First-principles data

Calculations on Y2Se3 [C2/c] with r2SCAN+rVV10 yield a nearest neighbours (Y–Se) of 2.82 Å. Calculations on Fe0.62Co0.14Ni0.07B0.17 glass with r²SCAN (remark: a learned potential made the glass) yield a harmonic heat capacity (500 K) of 0.481 J/(g K) and a harmonic heat capacity (600 K) of 0.489 J/(g K). With r²SCAN, we obtain for Ca2 Cu1 Zn1 [Amm2] a states at the Fermi level of 0.62 per eV per atom. With r2SCAN, against HSE06's band edges, we obtain for Ag_{i} in scheelite-type dysprosium niobate (remark: 4f levels left out) a defect's donor level, below the conduction-band bottom of 1.13 eV, a defect's acceptor level, above the valence-band top of 4.69 eV and a defect's deepest level, from the nearer band edge of 1.55 eV. With r2SCAN+U, we obtain for C1 Na2 O7 P1 V1 [P21] a Curie Weiss temperature of 1.3 K. With v2-sregTM, we obtain for C4 Cu1 In1 N4 [P-43m] (remark: doubtful) a hole mass (harmonic mean over directions) of 7.103 m_e. With r²SCAN, we obtain for Ge2 Ir1 La1 Y1 [C2/m] a mean Bader charge (La) of 1.57 e, a mean Bader charge (Y) of 1.68 e, a mean Bader charge (Ir) of -1.54 e and a mean Bader charge (Ge) of -0.86 e. With r²SCAN, we obtain for ordered Sn1.5Ge3.5Pb3 [R3m] a formation energy of 0.2 eV/atom.